Task: estimate the r2SCAN+rVV10 result for InPuSn2Cl8 (P-1).
Answer: energy above hull 79 meV/atom, cohesive energy 3.53 eV/atom, density 4.03 g/cm³ and formation energy with spin-orbit coupling -1.534 eV/atom